Simulation summary

| formula | space group | functional | density of states within about 0.4 eV of the Fermi level [states/eV per atom] |
|---|---|---|---|
| MgLaRhGe2 | I-4m2 | optB88-vdW | 0.533 |
| LuNi2Sb | P63/mmc | DFT-r2SCAN | 0.566 |